Compound	Symmetry	Theory	Result
monoclinic Ca₄GaBi	C2/c	r2SCAN	Ca-3d N(E_F) per eV per Ca atom 0.14; Ga-4s N(E_F) per eV per Ga atom 0.025; Ga-4p N(E_F) per eV per Ga atom 0.20; Bi-6s N(E_F) per eV per Bi atom 0.012; Bi-6p N(E_F) per eV per Bi atom 0.035
tetragonal La₂AgAl₇	P4mm	r2SCAN	La-5d N(E_F) per eV per La atom 0.34; La-4f N(E_F) per eV per La atom 0.084; Ag-4d N(E_F) per eV per Ag atom 0.025; Al-3p N(E_F) per eV per Al atom 0.15
monoclinic Tl₂PbV₃F₁₂	C2/m	r2SCAN+U	Tl-6s N(E_F) per eV per Tl atom 0.00; Tl-6p N(E_F) per eV per Tl atom 0.012; Pb-6s N(E_F) per eV per Pb atom 0.00; Pb-6p N(E_F) per eV per Pb atom 0.014; V-3d N(E_F) per eV per V atom 1.01; F-2p N(E_F) per eV per F atom 0.029
monoclinic Ca₂MgAu₂Ga₃	Cm	r2SCAN	Ca-3d N(E_F) per eV per Ca atom 0.41; Au-5d N(E_F) per eV per Au atom 0.076; Ga-4s N(E_F) per eV per Ga atom 0.045; Ga-4p N(E_F) per eV per Ga atom 0.50
orthorhombic BaMgAg₂Ga	Imm2	r2SCAN	Ba-5d N(E_F) per eV per Ba atom 0.76; Ag-4d N(E_F) per eV per Ag atom 0.054; Ga-4s N(E_F) per eV per Ga atom 0.048; Ga-4p N(E_F) per eV per Ga atom 1.07
La4Mg3Ir2	P2/m	r2SCAN	La-5d N(E_F) per eV per La atom 0.85; La-4f N(E_F) per eV per La atom 0.080; Ir-5d N(E_F) per eV per Ir atom 0.24
tetragonal MgRh₂Ga₂	P4/mbm	r2SCAN	Rh-4d N(E_F) per eV per Rh atom 0.32; Ga-4s N(E_F) per eV per Ga atom 0.020; Ga-4p N(E_F) per eV per Ga atom 0.22
MgGaAl14	Amm2	r2SCAN	Ga-4s N(E_F) per eV per Ga atom 0.10; Ga-4p N(E_F) per eV per Ga atom 0.26; Al-3p N(E_F) per eV per Al atom 0.25
Y5Al2Sn	I4/mcm	r2SCAN	Y-4d N(E_F) per eV per Y atom 0.80; Al-3p N(E_F) per eV per Al atom 0.26; Sn-5s N(E_F) per eV per Sn atom 0.005; Sn-5p N(E_F) per eV per Sn atom 0.065
monoclinic Sr₈RhAu₂In	P2/m	r2SCAN	Sr-4d N(E_F) per eV per Sr atom 0.53; Rh-4d N(E_F) per eV per Rh atom 0.17; Au-5d N(E_F) per eV per Au atom 0.016; In-5s N(E_F) per eV per In atom 0.062; In-5p N(E_F) per eV per In atom 1.22
CaNi2As2	I4/mmm	r2SCAN	Ca-3d N(E_F) per eV per Ca atom 0.25; Ni-3d N(E_F) per eV per Ni atom 0.62; As-4s N(E_F) per eV per As atom 0.033; As-4p N(E_F) per eV per As atom 0.30
orthorhombic LaMg₅Ir₂	Immm	r2SCAN	La-5d N(E_F) per eV per La atom 0.65; La-4f N(E_F) per eV per La atom 0.092; Ir-5d N(E_F) per eV per Ir atom 0.29
rhombohedral Cu₆MgS₆	R-3m	r2SCAN	Cu-3d N(E_F) per eV per Cu atom 0.38; S-3p N(E_F) per eV per S atom 0.40
monoclinic FrV₅Te₈	C2/m	r2SCAN+rVV10	V-3d N(E_F) per eV per V atom 0.89; Te-5s N(E_F) per eV per Te atom 0.006; Te-5p N(E_F) per eV per Te atom 0.16
Nb2MnFe3	P63/mmc	r2SCAN	Nb-4d N(E_F) per eV per Nb atom 0.86; Mn-3d N(E_F) per eV per Mn atom 0.71; Fe-3d N(E_F) per eV per Fe atom 0.52
rhombohedral ordered Y₂Ge₀.₂₅Si₀.₇₅Te	R-3m	r2SCAN+rVV10	Y-4d N(E_F) per eV per Y atom 0.14; Ge-4s N(E_F) per eV per Ge atom 0.00; Ge-4p N(E_F) per eV per Ge atom 0.13; Si-3p N(E_F) per eV per Si atom 0.12; Te-5s N(E_F) per eV per Te atom 0.00; Te-5p N(E_F) per eV per Te atom 0.055
tetragonal CaPdGaGe₂	I4mm	r2SCAN	Ca-3d N(E_F) per eV per Ca atom 0.21; Pd-4d N(E_F) per eV per Pd atom 0.15; Ga-4s N(E_F) per eV per Ga atom 0.050; Ga-4p N(E_F) per eV per Ga atom 0.30; Ge-4s N(E_F) per eV per Ge atom 0.042; Ge-4p N(E_F) per eV per Ge atom 0.23
hexagonal HfIr₃B₄	P6₃/m	r2SCAN	Hf-5d N(E_F) per eV per Hf atom 0.45; Ir-5d N(E_F) per eV per Ir atom 0.32; B-2p N(E_F) per eV per B atom 0.17
monoclinic CaBi₂RuO₈	P2/m	r2SCAN	Ca-3d N(E_F) per eV per Ca atom 0.005; Bi-6s N(E_F) per eV per Bi atom 0.034; Bi-6p N(E_F) per eV per Bi atom 0.002; Ru-4d N(E_F) per eV per Ru atom 0.072; O-2p N(E_F) per eV per O atom 0.025
orthorhombic Y₃MgIr₃Zn₂	Amm2	r2SCAN	Y-4d N(E_F) per eV per Y atom 0.55; Ir-5d N(E_F) per eV per Ir atom 0.30; Zn-3d N(E_F) per eV per Zn atom 0.009
La2Ni2Cu3	C2/m	r2SCAN	La-5d N(E_F) per eV per La atom 0.73; La-4f N(E_F) per eV per La atom 0.071; Ni-3d N(E_F) per eV per Ni atom 0.50; Cu-3d N(E_F) per eV per Cu atom 0.092
Sc2Si	P-62m	r2SCAN	Sc-3d N(E_F) per eV per Sc atom 0.61; Si-3p N(E_F) per eV per Si atom 0.13
BiIn2SnSe4	P2/m	r2SCAN+rVV10	Bi-6s N(E_F) per eV per Bi atom 0.012; Bi-6p N(E_F) per eV per Bi atom 0.19; In-5s N(E_F) per eV per In atom 0.39; In-5p N(E_F) per eV per In atom 0.081; Sn-5s N(E_F) per eV per Sn atom 0.10; Sn-5p N(E_F) per eV per Sn atom 0.33
Mg2Rh3Sn2	R3m	r2SCAN	Rh-4d N(E_F) per eV per Rh atom 0.65; Sn-5s N(E_F) per eV per Sn atom 0.061; Sn-5p N(E_F) per eV per Sn atom 0.57
tetragonal Y₂Rh₅InGa₂	P4/mbm	r2SCAN	Y-4d N(E_F) per eV per Y atom 0.34; Rh-4d N(E_F) per eV per Rh atom 0.41; In-5s N(E_F) per eV per In atom 0.038; In-5p N(E_F) per eV per In atom 0.45; Ga-4s N(E_F) per eV per Ga atom 0.030; Ga-4p N(E_F) per eV per Ga atom 0.26
monoclinic PaHf₂Se₆	C2/m	r2SCAN+rVV10	Pa-6d N(E_F) per eV per Pa atom 0.38; Pa-5f N(E_F) per eV per Pa atom 0.73; Hf-5d N(E_F) per eV per Hf atom 0.59; Se-4p N(E_F) per eV per Se atom 0.061
monoclinic Ca₂PtGaO₆	P2₁/c	r2SCAN	Ca-3d N(E_F) per eV per Ca atom 0.044; Pt-5d N(E_F) per eV per Pt atom 1.34; Ga-4s N(E_F) per eV per Ga atom 0.006; Ga-4p N(E_F) per eV per Ga atom 0.012; O-2p N(E_F) per eV per O atom 0.45
hexagonal Nb₄AuSnB₂	P-6m2	r2SCAN	Nb-4d N(E_F) per eV per Nb atom 0.70; Au-5d N(E_F) per eV per Au atom 0.12; Sn-5s N(E_F) per eV per Sn atom 0.007; Sn-5p N(E_F) per eV per Sn atom 0.11; B-2p N(E_F) per eV per B atom 0.086
Ag5InGa2	Immm	r2SCAN	Ag-4d N(E_F) per eV per Ag atom 0.051; In-5s N(E_F) per eV per In atom 0.20; In-5p N(E_F) per eV per In atom 0.27; Ga-4s N(E_F) per eV per Ga atom 0.10; Ga-4p N(E_F) per eV per Ga atom 0.40
La4SnCSb	Cmcm	r2SCAN	La-5d N(E_F) per eV per La atom 0.71; La-4f N(E_F) per eV per La atom 0.082; Sn-5s N(E_F) per eV per Sn atom 0.007; Sn-5p N(E_F) per eV per Sn atom 0.15; C-2p N(E_F) per eV per C atom 0.088; Sb-5s N(E_F) per eV per Sb atom 0.006
orthorhombic Zr₂CoB₆	Pbam	r2SCAN	Zr-4d N(E_F) per eV per Zr atom 0.25; Co-3d N(E_F) per eV per Co atom 0.54; B-2p N(E_F) per eV per B atom 0.056
Ba8PdAu2In	P2/m	r2SCAN	Ba-5d N(E_F) per eV per Ba atom 0.91; Pd-4d N(E_F) per eV per Pd atom 0.048; Au-5d N(E_F) per eV per Au atom 0.019; In-5s N(E_F) per eV per In atom 0.073; In-5p N(E_F) per eV per In atom 1.40